Simulation summary

| crystal | symmetry | case | observed | theory | remark | result |
|---|---|---|---|---|---|---|
| Ti$_8$WSb$_2$ | Immm, no. 71 | - | - | r²SCAN | - | number of 5p electrons per antimony atom in filled states 3.8; normalized first moment of the occupied Sb 5p projected density of states about E$_F$ -4.21 eV |
| La$_2$Pd$_2$Cu$_3$ | C2/m, no. 12 | - | - | r²SCAN | - | magnitude of C$_Q$(Pd) 197 MHz; highest pure quadrupole resonance frequency of palladium 58.2 MHz |
| C$_9$H$_{10}$CeNO$_{12}$ | P$\bar{1}$, no. 2 | - | - | r2SCAN+rVV10 | - | average electron effective mass 6.80 m_0 |
| amorphous 56.6In$_2$O$_3$–20.4Ga$_2$O$_3$–23HfO$_2$ (mol%) | - | - | - | r2SCAN+rVV10 | a learned potential made the glass | ⟨Z*⟩ of Ga 2.95 e; ⟨Z*⟩ of Hf 4.92 e; ⟨Z*⟩ of In 3.29 e; ⟨Z*⟩ of O -2.19 e |
| ScHfMo$_4$ | F$\bar{4}$3m, no. 216 | neutral molybdenum on the hafnium site, 24-atom supercell, referenced to the pure elements | - | r²SCAN | - | energy of formation 1.13 eV |
| wurtzite GaN | P63mc | Be on Ga's site next to Zn on Ga's site | - | HSE06 | - | μ$_{spin}$(q = -1) 1 μB; μ$_{spin}$(q = -2) 0 μB |
| HgBrCl | P2$_1$/m, no. 11 | - | HgBrCl (phase not stated): density = 5.72 g/cm³ | r2SCAN+rVV10 | - | ΔE$_{hull}$ 6 meV/atom; cohesive energy 1.87 eV/atom; mass density 5.88 g/cm³; heat of formation with spin-orbit effects included -0.681 eV/atom |
| CaMn4O8 | R-3m | - | - | HSE06 | - | calculated E$_{gap}$ 0.83 eV |
| Co2VGeSi2 | P4/mmm | - | - | PBEsol | - | calculated E$_{gap}$ 0.00 eV |
| lanthanum orthoantimonate | I4$_1$/a, no. 88 | - | - | PBEsol | without LO-TO splitting | ω$_{max}$(Γ) 708 cm-1 |
| Fr$_5$KH$_6$ | C2/m, no. 12 | - | - | r2SCAN+rVV10 | - | average Bader volume of Fr 45.8 Å^3; average Bader volume of K 25.4 Å^3; average Bader volume of H 19.5 Å^3 |
| Nd4MnOSe6 | P63mc | - | - | r²SCAN | - | in-plane electron effective mass m*$_{ab}$ 2.8 m_0; m$_e$* along c 2.0 m_0 |
| Ti$_3$Ni$_{20}$P$_6$ | Fm$\bar{3}$m, no. 225 | - | - | r2SCAN, harmonic | - | frequency of the lowest-lying optic mode at the Brillouin-zone centre (r²SCAN, imaginary taken as negative) 19 cm-1; highest zone-centre mode frequency from r²SCAN, neglecting LO–TO splitting 467 cm-1; softest cell-doubling zone-boundary phonon in r2SCAN (imaginary frequencies given as negative) 25 cm-1; largest-magnitude imaginary frequency in the r2SCAN phonon spectrum (shown as negative, 0 if none) 0 cm-1; highest phonon frequency calculated with r2SCAN 469 cm-1; centre of gravity of the r²SCAN vibrational density of states 224 cm-1 |
| Ba$_2$InF$_8$ | P$\bar{1}$, no. 2 | - | - | r²SCAN | - | mean atomic volume 15.9 Å³ per atom |
| Y$_4$TeSe$_5$ | C2/m, no. 12 | - | - | r2SCAN+rVV10 | - | F$_{vib}$(50 K) 24 meV/atom; F$_{vib}$(100 K) 18 meV/atom; F$_{vib}$(200 K) -6 meV/atom; F$_{vib}$(298 K) -41 meV/atom; F$_{vib}$(600 K) -194 meV/atom; F$_{vib}$(1000 K) -456 meV/atom |
| HfTiSe4 | P2/m | electrons | - | r2SCAN + SOC | The undoped crystal's own electrons and holes change the coefficient by 10 μV/K or more up to 10²⁰ per cm³ at 300 K, up to 10²⁰ at 600 K and up to 10²¹ at 900 K, and the second set's often at heavier doping and lower temperature too. Those values, of which some even have their sign reversed, hang on the overlap, and on giving electrons and holes the same relaxation time. r2SCAN can close a real gap. HSE06 gives these bands a gap of 0.27 eV | S (600 K, doping 1e+18 cm⁻³) 13 μV K⁻¹; S (600 K, doping 1e+19 cm⁻³) 5 μV K⁻¹; S (600 K, doping 1e+20 cm⁻³) -61 μV K⁻¹; S (600 K, doping 1e+21 cm⁻³) -128 μV K⁻¹ |
| NaAg$_5$Cl$_8$ | I$\bar{4}$, no. 82 | - | - | r2SCAN+rVV10 | - | λ$_{dip}$ (reflectance) 630 nm; R$_{min}$ at the reflectivity dip 4 % |
| Ca$_5$In$_4$Sb$_5$ | P4nc, no. 104 | - | - | r2SCAN+rVV10 | - | average Bader volume of Ca 15.7 Å^3; average Bader volume of In 27.4 Å^3; average Bader volume of Sb 43.7 Å^3 |
| IrIn$_3$ | Pnma, no. 62 | for T = 600 K | - | r²SCAN | metallic, and in good metals electrons carry most of the heat; the lattice part leaves out scattering by electrons, so may be too high | lattice thermal conductivity along the a axis within a single 100 nm grain 0.87 W m-1 K-1; intragranular κ$_{lat}$ along the b axis (grain size 100 nm) 1.1 W m-1 K-1; intragrain lattice thermal conductivity along c for a grain size of 100 nm 0.87 W m-1 K-1 |
| HfZrS4 | C2/m | - | - | r2SCAN+rVV10 | - | shear modulus G 20.3 GPa; Young's modulus 51.4 GPa; Poisson's ratio 0.27; mass density 4.76 g/cm³; incompressibility K 27.4 GPa; universal anisotropy index A^U 13 |
| Y$_2$HfO$_5$ | Cmcm, no. 63 | - | - | r²SCAN | - | m$_e$* along c 0.52 m_0; electron effective mass m$_e$* along the b direction 0.52 m_0; electron effective mass along a 0.59 m_0 |
| Ba$_6$SnNb$_4$O$_{18}$ | R$\bar{3}$m, no. 166 | fluorine substituting for oxygen, 18h position, fractional coordinates 0.16, 0.84, 0.53 | - | r2SCAN with HSE06 band edges | further charges may be stable | (0/+) level relative to the valence band maximum 3.94 eV |
| MgScGaO$_4$ | Imma, no. 74 | - | - | r²SCAN | - | band center of the strongest IR absorption 369 cm-1; integrated IR intensity (strongest peak) 1383 km/mol; ΣI_IR 5590 km/mol; maximum polar LO phonon wavenumber 742 cm-1 |
| Mn$_5$TeCl$_9$ | P2$_1$2$_1$2, no. 18 | - | - | r2SCAN+rVV10 | - | maximum local magnetic moment 4.42 μB; μ_0M_s 0.00 T |
| CaHfN$_2$ | I4$_1$/amd, no. 141 | - | - | PET-OMat-S (machine-learned potential) | - | mean atomic volume 13.0 Å³ per atom |
| uranium metal | Cmcm, no. 63 | - | - | r²SCAN | - | U 6d partial density of states at the Fermi level per eV per U atom 0.25; U 5f partial density of states at the Fermi level per eV per U atom 1.57 |
| Rb$_2$Na$_3$Br$_5$ | C2/m, no. 12 | under uniaxial strain of -0.5% in the [001] direction | - | r²SCAN | - | distance from Na to its farthest first-shell neighbor 3.058 Å; mean transverse strain ε$_{trans}$ 0.147 % |
| CaGe2VO6 | C2/c | - | - | HSE06 | - | maximum absolute local magnetic moment on V (atomic-sphere integration) 2.23 μB |
| Ca$_2$Zn$_{15}$In$_2$ | R$\bar{3}$m, no. 166 | - | - | r²SCAN | - | incompressibility 75 GPa |
| Sc5Pt2Te2 | Cmce | - | - | r²SCAN | - | magnetic moment 0.00 Bohr magnetons per atom |
| BaCrO4 | Pnma | (001) surface, ending in O over O and Ba | - | r²SCAN | - | E$_{surf}$ 0.37 J/m2 |
| WSi2 | Cmcm | - | - | r²SCAN | - | DOS within ~0.2 eV of E$_F$ 0.283 states/eV per atom |